Calculated properties

r²SCAN gives lead(IV) oxide (C2/m) a volume of the unit cell of 264.7 Å³, a number of formula units Z of 6 and a volume per atom of 14.70 Å³. PBE predicts that tin cadmium selenide (SnCdSe$_{2}$) (R$\bar{3}$m) has a unit cell volume (hexagonal axes) of 309.2 Å³ and a number of atoms in the cell of 12. PBEsol gives TaRhSi (Pnma) a cell volume V of 172.1 Å³ and a number of formula units Z of 4. PBE gives Ge$_{3}$Bi$_{2}$Se$_{3}$Te$_{3}$ (C2/m) a cell volume (Z = 2) of 649.3 Å³. r2SCAN+D3(BJ) predicts that LaFCl$_{2}$ (R3m) has a unit-cell volume (hexagonal axes, 12 atoms) of 285.4 Å³ and a volume per atom of 23.78 Å³. r²SCAN gives manganese niobium oxide (Mn$_{2}$Nb$_{20}$O$_{17}$) (I4/mmm) a unit cell volume of 1026 Å³ and a number of formula units Z of 2. PBEsol gives antifluorite magnesium plumbide a cell volume of 317.0 Å³ and a number of formula units Z of 4. r²SCAN predicts that nickel zinc germanide (Ni$_{4}$ZnGe$_{3}$) (R3) has a unit-cell volume (hexagonal axes, Z = 3) of 296.9 Å³. r²SCAN predicts that silver lead tin oxide (Ag$_{2}$PbSnO$_{4}$) (P$\bar{6}$m2) has a volume of the unit cell (Z = 1) of 134.0 Å³ and a volume per atom of 16.75 Å³. r²SCAN predicts that HfTiPd4Al2 (P-6m2) has a volume of the unit cell of 130.4 Å³ and a number of formula units Z of 1. HSE06 gives indium hafnium oxide (In$_{2}$HfO$_{5}$) (Pnma) a conventional cell volume of 409.0 Å³ and a number of atoms in the cell of 32. r2SCAN+rVV10 gives tin iridium oxide (SnIrO$_{4}$) (P2$_{1}$/c) a volume of the conventional unit cell (Z = 12) of 809.3 Å³. PBEsol predicts that lanthanum copper iodide (La$_{2}$Cu$_{2}$I) (P$\bar{6}$m2) has a cell volume V (Z = 1) of 130.5 Å³ and a volume per atom of 26.10 Å³. r2SCAN+D3(BJ) gives ZrSn$_{2}$S$_{4}$Se$_{2}$ (Cm) a unit-cell volume of 429.6 Å³ and a number of atoms in the cell of 18. r2SCAN+rVV10 predicts that CrVTe4 (Pnma) has a unit cell volume of 627.4 Å³, a number of atoms in the cell of 24 and a volume per atom of 26.14 Å³. PBE predicts that Fe$_{3}$Pd$_{2}$ intermetallic (P4/mmm) has a volume of the conventional unit cell of 134.5 Å³, a number of formula units Z of 2 and a volume per atom of 13.45 Å³. MS-B86bl predicts that V$_{3}$AuCu intermetallic (I4mm) has a volume of the conventional unit cell (10 atoms) of 136.5 Å³ and a volume per atom of 13.65 Å³. r2SCAN+rVV10 gives C$_{11}$H$_{5}$F$_{4}$NO (P$\bar{1}$) a unit-cell volume of 434.7 Å³ and a number of atoms in the cell of 44. r2SCAN+rVV10 predicts that Sc2Te2Se (P-1) has a cell volume V of 832.5 Å³ and a number of atoms in the cell of 30. revPBE gives fcc indium a cell volume V (4 atoms) of 115.2 Å³. r²SCAN gives ruthenium nickel silicide (RuNi$_{3}$Si$_{2}$) (P$\bar{6}$m2) a cell volume V (Z = 1) of 68.95 Å³ and a volume per atom of 11.49 Å³. HSE06 predicts that CsRbLi4BiSb (Pmm2) has a unit cell volume (Z = 1) of 252.8 Å³. r2SCAN+rVV10 gives C$_{6}$H$_{6}$O$_{5}$S (P2$_{1}$/c) a unit cell volume of 741.6 Å³ and a number of formula units Z of 4. PBEsol predicts that FeNiZn4Ag2 (P4/mmm) has a volume of the conventional unit cell of 108.0 Å³, a number of atoms in the cell of 8 and a volume per atom of 13.49 Å³. LDA gives palladium germanide (Pd$_{3}$Ge) (Fm$\bar{3}$m) a unit cell volume of 226.9 Å³ and a number of formula units Z of 4. PBEsol predicts that ordered In$_{0.25}$Al$_{0.75}$P$_{0.5}$Sb$_{0.25}$As$_{0.25}$ (Cm) has a cell volume of 386.9 Å³ and a number of atoms in the cell of 16. r²SCAN predicts that In3GaN4 (Cm) has a unit cell volume of 231.5 Å³ and a number of formula units Z of 2. HSEsol gives ordered V$_{3}$Mo$_{1.5}$W$_{0.5}$ (Amm2) a cell volume V of 272.3 Å³ and a number of atoms in the cell of 20. MACE-MPA-0+D3(BJ) (machine-learned potential) gives copper niobium oxide (CuNbO$_{3}$) (C2/m) a unit cell volume of 550.2 Å³, a number of atoms in the cell of 40 and a volume per atom of 13.76 Å³. PBE0 predicts that lithium strontium hafnium oxide (LiSrHf$_{7}$O$_{16}$) (P1) has a unit cell volume of 312.0 Å³ and a number of atoms in the cell of 25. r²SCAN predicts that erbium scandium oxide (ErScO$_{3}$) (R$\bar{3}$) has a volume of the conventional unit cell (hexagonal axes) of 383.1 Å³ and a number of formula units Z of 6. r2SCAN+U predicts that ilmenite-type manganese metastannate has a unit cell volume (hexagonal axes) of 363.0 Å³, a number of atoms in the cell of 30 and a volume per atom of 12.10 Å³.